DFT results

GaAs$_{0.511}$Sb$_{0.489}$ (F$\bar{4}$3m), random substitutional alloy
functional: r2SCAN+rVV10
⟨d$_{NN}$(Ga–Sb)⟩: 2.62 Å
⟨d$_{NN}$(Ga–As)⟩: 2.48 Å